## orthorhombic Cu$_{2}$AsS$_{3}$ [Cmc2$_{1}$]
r2SCAN results
quadrupole coupling size (As): 117 MHz
highest NQR line (As): 59.0 MHz